Simulation summary

cubic Ag2HfSeO6 in No. 225 was studied in DFT-PBEsol (remark: doubtful), where its average electron effective mass equals 0.48 m₀.

Within DFT (r2SCAN), NaNbO3 in R3c is found to have an average electron effective mass of 1.30 m₀.

Within DFT-PBEsol, monoclinic Pb2CdSeS2 in No. 15 (remark: doubtful: it relaxed to a cell whose proportions differ from the given one's by over 8%) is found to have an average electron effective mass of 0.18 m₀.

tetragonal Ba2TmO3F in No. 129 was studied in DFT (r2SCAN), where its average electron effective mass equals 0.73 m₀.

orthorhombic Be3TeSe2 in No. 36 was studied in r2SCAN+rVV10, without spin-orbit coupling, over all directions, where its average electron effective mass equals 0.39 m₀.

Within r2SCAN+rVV10, monoclinic Tl2LaPuS4 in No. 10 is found to have an average electron effective mass of 7.70 m₀.

orthorhombic Ca3GeTe4 in No. 31 was studied in r2SCAN+rVV10, where its average electron effective mass equals 0.31 m₀.

monoclinic RbSr2PuBr8 in No. 10 was studied in r2SCAN+rVV10, where its average electron effective mass equals 39.00 m₀.